Computed values

| crystal | space group | functional | acoustic phonons' share of the holes' resistance, to the nearest 5% [%] | momentum relaxation time of holes [fs] | hole mobility from full matrix elements, along the best axis [cm²/(V s)] | size of the Seebeck coefficient with 10¹⁸ holes per cm³, by that model [μV/K] | holes' density-of-states mass on HSE06's bands [mₑ] | weighted hole mobility, the mobility times the density-of-states mass to the power 3/2 [cm²/(V s)] |
|---|---|---|---|---|---|---|---|---|
| cubic aluminum nitride | F-43m, #216 | PBEsol, with HSE06's band energies | 80 | 20 | 26 | 700 | 7.01 | 480 |